Calculated properties

Crystal, Space group, Theory, Result
Ba5Si2As, No. 140, r2SCAN, number of interstitial electrons per formula unit 0.17
RaInSb, No. 62, r2SCAN+rVV10, Ra 6d projected DOS at the Fermi level (states/eV per Ra atom) 0.023; In 5s projected DOS at the Fermi level (states/eV per In atom) 0.030; In 5p projected DOS at the Fermi level (states/eV per In atom) 0.050; Sb 5s projected DOS at the Fermi level (states/eV per Sb atom) 0.003; Sb 5p projected DOS at the Fermi level (states/eV per Sb atom) 0.051